First-principles data

With r²SCAN, we obtain for tetragonal TaMoFe [P4/nmm] a unit cell volume (Z = 2) of 90.18 Å³.
Calculations on tetragonal Y$_{2}$Cu$_{2}$Sn [P4/mbm] with MS2 yield a unit cell volume of 208.3 Å³, a number of formula units Z of 2 and a volume per atom of 20.83 Å³.